At the r2SCAN+U level, Mn2CrO6 (P42/mnm) (remark: not an altermagnet) shows a current spin polarization along the optimal direction of 0.00 %, a largest altermagnetic band splitting of 0.00 eV and an avg. altermagnetic splitting ΔE_avg of 0.000 eV.